{"formula": "Sr₂CoTaO₆", "sg": "Fm3̄m, No. 225", "case": "La_{Sr} center", "xc": "r²SCAN with HSE06 band edges", "remark": "further charges may be stable", "free-to-bound emission linewidth at 300 K (hole capture in charge state 0) [eV]": 0.60}
{"formula": "Ca₃Si₈P₁₄", "sg": "P2₁/c, No. 14", "case": "S_{P} center, reduced coordinates (0.41, 0.1, 0.29), position 4e", "xc": "r²SCAN with HSE06 band edges", "remark": "further charges may be stable", "free-to-bound emission linewidth at 300 K (hole capture in charge state -1) [eV]": 0.37}
{"formula": "Sr3Al3Ge2SbO14", "sg": "P321", "case": "Ga on Ge's site", "xc": "r²SCAN with HSE06 band edges", "remark": "further charges may be stable", "emission linewidth at 300 K for electron capture by the 0 charge state [eV]": 0.68}
{"formula": "wurtzite ZnO", "sg": "P63mc", "case": "Sb on Zn's site", "xc": "r²SCAN with HSE06 band edges", "remark": "further charges may be stable", "free-to-bound emission linewidth at 300 K (hole capture in charge state +1) [eV]": 0.49}
{"formula": "beta-NaFeO2-type LiInSe₂", "case": "Se_{In} center", "xc": "r²SCAN+rVV10 with HSE06 band edges", "free-to-bound emission linewidth at 300 K (hole capture in charge state -1) [eV]": 0.36}
{"formula": "ScInTe₃", "sg": "Cmc2₁, No. 36", "case": "Inᵢ center", "xc": "r²SCAN+rVV10 with HSE06 band edges", "remark": "further charges may be stable", "emission linewidth at 300 K for electron capture by the +2 charge state [eV]": 0.20}
{"formula": "KBOF₂", "sg": "P2₁/c, No. 14", "case": "Pr_{K} center, reduced coordinates (0.35, 0.72, 0.85), position 4e", "xc": "r²SCAN with HSE06 band edges", "remark": "further charges may be stable", "free-to-bound emission linewidth at 300 K (hole capture in charge state +1) [eV]": 0.78}
{"formula": "BaSr₄Au₂O₈", "sg": "I4/mmm, No. 139", "case": "Hᵢ center", "xc": "r²SCAN with HSE06 band edges", "free-to-bound emission linewidth at 300 K (hole capture in charge state 0) [eV]": 0.65}
{"formula": "Ca₃Al₂Si₃O₁₂", "sg": "Ia3̄d, No. 230", "case": "Al_{Ca} center", "xc": "r²SCAN with HSE06 band edges", "free-to-bound emission linewidth at 300 K (hole capture in charge state 0) [eV]": 0.83}
{"formula": "Ga2S3", "sg": "Imm2", "case": "S vacancy, site 2a at 0 0 0.24", "xc": "r²SCAN with HSE06 band edges", "free-to-bound emission linewidth at 300 K (hole capture in charge state -1) [eV]": 0.43}